Within TASK, trigonal Be3Cd2Se3Te3Zn [P31m] is found to have an average electron effective mass of 0.21 m₀.